Task: estimate the DFT-r2SCAN result for Pd3In8Ga [Pm-3m].
Answer: interband ε2 (0.5 eV) 117, interband ε2 (0.75 eV) 84, interband ε2 (1 eV) 40, interband ε2 (1.25 eV) 26, interband ε2 (1.5 eV) 21 and interband ε2 (2 eV) 25

Q: What does DFT-r2SCAN give for Ti8CuC4 [C2/m]?
A: The interband ε2 (0.5 eV) is 70, the interband ε2 (0.75 eV) is 45, the interband ε2 (1 eV) is 35, the interband ε2 (1.25 eV) is 28, the interband ε2 (1.5 eV) is 22 and the interband ε2 (2 eV) is 13.

Q: What does DFT-r2SCAN give for CaLaMg4Pt2 [Amm2]?
A: The interband ε2 (0.5 eV) is 91, the interband ε2 (0.75 eV) is 54, the interband ε2 (1 eV) is 37, the interband ε2 (1.25 eV) is 25, the interband ε2 (1.5 eV) is 19 and the interband ε2 (2 eV) is 14.

Task: estimate the DFT-r2SCAN result for DyNiB4 [I4/mmm].
Answer: interband ε2 (3 eV) 9.6 and interband ε2 (5 eV) 7.5

Task: estimate the DFT-r2SCAN result for Hf3ZrCu2 [P4mm].
Answer: interband ε2 (3 eV) 16 and interband ε2 (5 eV) 9.6

Q: What does DFT-r2SCAN give for Y4GeTeS2 [P2/m]?
A: The interband ε2 (0.5 eV) is 13, the interband ε2 (0.75 eV) is 5.8, the interband ε2 (1 eV) is 8.8, the interband ε2 (1.25 eV) is 8.7, the interband ε2 (1.5 eV) is 7.1 and the interband ε2 (2 eV) is 7.9.

Q: What does DFT-r2SCAN give for Pd6Cu2Zn [C2/m]?
A: The interband ε2 (3 eV) is 9.6 and the interband ε2 (5 eV) is 5.3.

Task: estimate the DFT-r2SCAN result for CrFe2 [P-3m1].
Answer: interband ε2 (3 eV) 29 and interband ε2 (5 eV) 7.7

Task: estimate the DFT-r2SCAN result for Rh4Pt5Zn [P4/mmm].
Answer: interband ε2 (0.5 eV) 220, interband ε2 (0.75 eV) 111, interband ε2 (1 eV) 61, interband ε2 (1.25 eV) 45, interband ε2 (1.5 eV) 35 and interband ε2 (2 eV) 24

Task: estimate the DFT-r2SCAN result for Y3Mg3AuZn2 [P-62m].
Answer: interband ε2 (0.5 eV) 64, interband ε2 (0.75 eV) 40, interband ε2 (1 eV) 29, interband ε2 (1.25 eV) 25, interband ε2 (1.5 eV) 26 and interband ε2 (2 eV) 19

Q: What does DFT-r2SCAN give for La5PtAg2 [Pbam]?
A: The interband ε2 (0.5 eV) is 72, the interband ε2 (0.75 eV) is 55, the interband ε2 (1 eV) is 46, the interband ε2 (1.25 eV) is 35, the interband ε2 (1.5 eV) is 26 and the interband ε2 (2 eV) is 16.

Q: What does DFT-r2SCAN give for U2N2S [P-3m1]?
A: The interband ε2 (0.5 eV) is 20, the interband ε2 (0.75 eV) is 15, the interband ε2 (1 eV) is 13, the interband ε2 (1.25 eV) is 9.2, the interband ε2 (1.5 eV) is 6.6 and the interband ε2 (2 eV) is 7.0.